First-principles data

WMnNiAl (space group F-43m, #216) by r2SCAN meta-GGA => cell volume V (16 atoms) 201.5 Å³